Simulation summary

Zn3AsP [I41/acd] by r²SCAN+rVV10 => total magnetic moment per formula unit 0.00 μB